At the r2SCAN meta-GGA level, Y2CuAuO4 (P-6m2, no. 187) shows a volume of the conventional unit cell (8 atoms) of 127.2 Å³.
At the r2SCAN meta-GGA level, CdMg5S5Se (P3m1) shows a volume of the conventional unit cell (Z = 1) of 284.6 Å³.
At the r2SCAN meta-GGA level, LaTaSbO6 (P312, no. 149) shows a volume of the conventional unit cell (Z = 1) of 130.8 Å³.
According to r2SCAN+D3(BJ), Bi2Sb2SeSTe4 (P2/m, no. 10) has a volume of the conventional unit cell of 314.1 Å³ and a number of formula units Z of 1.
At the MACE-MPA-0 (machine-learned potential) level, MgTiO3 (Cmc21) shows a volume of the conventional unit cell (Z = 4) of 214.2 Å³.
According to r2SCAN meta-GGA, Sr2MgBr6 (P2_1/c, no. 14) has a volume of the conventional unit cell (Z = 2) of 545.9 Å³ and a volume per atom of 30.33 Å³.
At the DFT (PBEsol) level, Hg5Se4Te (I-4m2, no. 119) shows a volume of the conventional unit cell of 601.9 Å³ and a number of formula units Z of 2.
At the DFT (PBEsol) level, Na2PdS2 (Cmc2_1, no. 36) shows a volume of the conventional unit cell (Z = 4) of 393.8 Å³.